Computed values

r2SCAN+U gives NaLiNpO4 in Imma a hull distance of 43 meV per atom and a ρ_calc of 5.86 g/cc.
r2SCAN+U+rVV10 predicts that MnFeI4 in P-42c has a hull distance of 54 meV per atom, a ρ_calc of 4.51 g/cc and a SOC-corrected formation energy of -0.568 eV/atom.
r2SCAN gives BaRhTeO6 in P312 a hull distance of 7 meV per atom, a cohesion energy of 4.59 eV/atom, a ρ_calc of 5.58 g/cc and a SOC-corrected formation energy of -1.605 eV/atom.
r2SCAN+rVV10 gives SrLa2Te4 in I-42d a hull distance of 0.0 meV per atom, a cohesion energy of 4.85 eV/atom, a ρ_calc of 6.29 g/cc and a SOC-corrected formation energy of -1.923 eV/atom.
r2SCAN+U+rVV10 gives K6NiBr8 in Fm-3m a hull distance of 38 meV per atom and a ρ_calc of 2.92 g/cc.
r2SCAN+U predicts that NiGeO3 in R-3 has a hull distance of 25 meV per atom and a ρ_calc of 6.18 g/cc.
r2SCAN+U predicts that Rb3Mg2PuCl9 in P-3m1 has a hull distance of 32 meV per atom and a ρ_calc of 3.40 g/cc.
r2SCAN+rVV10 gives CsNaAl2Cl8 in R-3 a hull distance of 0.0 meV per atom, a cohesion energy of 3.73 eV/atom and a ρ_calc of 2.49 g/cc.
r2SCAN+U gives AgCuPu2O8 in P-1 a hull distance of 157 meV per atom and a ρ_calc of 8.43 g/cc.
r2SCAN+rVV10 gives CsPaP2 in R-3m a hull distance of 0.0 meV per atom, a cohesion energy of 4.71 eV/atom, a ρ_calc of 5.78 g/cc and a SOC-corrected formation energy of -1.042 eV/atom.
r2SCAN+rVV10 predicts that RbLiNbCl6 in P-31c has a hull distance of 54 meV per atom, a cohesion energy of 3.77 eV/atom and a ρ_calc of 2.56 g/cc.
r2SCAN+U predicts that Ag2PbFeF8 in P2/m has a hull distance of 52 meV per atom, a ρ_calc of 5.97 g/cc and a SOC-corrected formation energy of -1.988 eV/atom.
r2SCAN+rVV10 gives BaSrNI in R-3m a hull distance of 7 meV per atom, a cohesion energy of 3.93 eV/atom, a ρ_calc of 5.27 g/cc and a SOC-corrected formation energy of -1.318 eV/atom.
r2SCAN predicts that L21 Ru2TiSn has a hull distance of 0.0 meV per atom, a cohesion energy of 5.78 eV/atom, a ρ_calc of 10.02 g/cc and a SOC-corrected formation energy of -0.644 eV/atom.
r2SCAN+rVV10 predicts that 1T-platinum disulfide in P-3m1 has a hull distance of 0.0 meV per atom, a cohesion energy of 4.54 eV/atom, a ρ_calc of 7.68 g/cc and a SOC-corrected formation energy of -0.447 eV/atom. Measurements on it find a cohesive energy of 4.25 eV per atom (heats of formation), a density of 7.66 g/cm³ (hexagonal, powder) and a formation enthalpy of -108.8 kJ/mol.
r2SCAN+U gives PbMgMn2F8 in Cmmm a hull distance of 60 meV per atom, a ρ_calc of 4.84 g/cc and a SOC-corrected formation energy of -2.992 eV/atom.
r2SCAN+U predicts that PbNiPuO6 in P-31c has a hull distance of 143 meV per atom and a ρ_calc of 8.87 g/cc.
r2SCAN+U predicts that LiUBrF4 in C2/m has a hull distance of 35 meV per atom and a ρ_calc of 5.28 g/cc.
r2SCAN predicts that Cu2O(SeO3) in P213 has a hull distance of 8 meV per atom, a cohesion energy of 3.88 eV/atom and a ρ_calc of 5.04 g/cc.
r2SCAN predicts that Cu4O(AsO4)2 in Pnma has a hull distance of 13 meV per atom, a cohesion energy of 4.15 eV/atom and a ρ_calc of 4.98 g/cc.
r2SCAN predicts that Rb2CdO2 in Pbcn has a hull distance of 0.0 meV per atom, a cohesion energy of 2.90 eV/atom and a ρ_calc of 4.94 g/cc.
r2SCAN+U+rVV10 gives MnF4 in P42/mnm a hull distance of 36 meV per atom and a ρ_calc of 3.73 g/cc.
r2SCAN+rVV10 gives CsCoRhSe3 in P2_1/m a hull distance of 12 meV per atom, a cohesion energy of 3.98 eV/atom and a ρ_calc of 5.93 g/cc.
r2SCAN+U predicts that Ra2CeReO6 in Fm-3m has a hull distance of 0.0 meV per atom and a ρ_calc of 9.22 g/cc.
r2SCAN+rVV10 gives C12H12CoN2O6V2 in P-1 a hull distance of 154 meV per atom, a cohesion energy of 5.23 eV/atom and a ρ_calc of 2.03 g/cc.
r2SCAN+U gives RbNa2CrF6 in P2_1/c a hull distance of 72 meV per atom and a ρ_calc of 3.39 g/cc.
r2SCAN+rVV10 predicts that Rb2HfIBr5 in I4mm has a hull distance of 8 meV per atom, a cohesion energy of 3.69 eV/atom, a ρ_calc of 4.68 g/cc and a SOC-corrected formation energy of -1.770 eV/atom.
r2SCAN gives K2CeCdO4 in P2/m a hull distance of 23 meV per atom, a cohesion energy of 4.54 eV/atom and a ρ_calc of 5.08 g/cc.
r2SCAN+U predicts that Mn3CrSn2(PO4)6 in P1 has a hull distance of 101 meV per atom, a ρ_calc of 3.83 g/cc and a SOC-corrected formation energy of -2.265 eV/atom.
r2SCAN+rVV10 gives CePrGeBr2 in P3m1 (remark: 4f levels left out) a hull distance of 0.0 meV per atom, a ρ_calc of 5.30 g/cc and a M_tot (excl. Pr 4f) of 0.00 μB per formula unit.
r2SCAN predicts that RbK2AcF6 in C2/m has a hull distance of 109 meV per atom, a cohesion energy of 4.61 eV/atom, a ρ_calc of 3.71 g/cc and a SOC-corrected formation energy of -3.483 eV/atom.
r2SCAN+rVV10 gives Cs2Pt3Se4 in Fmmm a hull distance of 0.0 meV per atom, a cohesion energy of 4.23 eV/atom, a ρ_calc of 7.56 g/cc and a SOC-corrected formation energy of -0.788 eV/atom.